DFT results

DFT (r2SCAN) predicts that amorphous Hf63Al23Zr14 oxide (remark: a learned potential made the glass) has a low-frequency dielectric constant of 17.475.
DFT (r2SCAN) gives glassy Ge31As28Se41 (remark: a learned potential made the glass) a low-frequency dielectric constant of 14.453.
DFT (r2SCAN) predicts that glassy Sb17Ge9Se64Te10 (remark: a learned potential made the glass) has a low-frequency dielectric constant of 20.5.
DFT (r2SCAN) gives glassy Ge38Se54S8 (remark: a learned potential made the glass) a low-frequency dielectric constant of 11.195.
r2SCAN+rVV10 predicts that glassy Si5Te50S45 (remark: a learned potential made the glass) has an ε_s of 31.0.
r2SCAN+rVV10 predicts that glassy Sb15Ge9Te56S20 (remark: a learned potential made the glass) has an ε_s of 28.1.
DFT (r2SCAN) gives glassy 61.1HfO2–25.7La2O3–13.2Al2O3 (mol%) (remark: a learned potential made the glass) a low-frequency dielectric constant of 19.354.
DFT (r2SCAN) predicts that glassy 54HfO2–46SrO (mol%) (remark: a learned potential made the glass) has a low-frequency dielectric constant of 14.742.
DFT (r2SCAN) predicts that glassy 77Al2O3–23Y2O3 (mol%) (remark: a learned potential made the glass) has a low-frequency dielectric constant of 10.016.
DFT (r2SCAN) predicts that glassy Hf0.8Sr0.11Si0.09O1.446N0.296 (remark: a learned potential made the glass) has a low-frequency dielectric constant of 17.043.
DFT (r2SCAN) gives amorphous Hf43Al35Si22 oxide (remark: a learned potential made the glass) a low-frequency dielectric constant of 11.429.
DFT (r2SCAN) predicts that glassy 81HfO2–19Al2O3 (mol%) (remark: a learned potential made the glass) has a low-frequency dielectric constant of 15.989.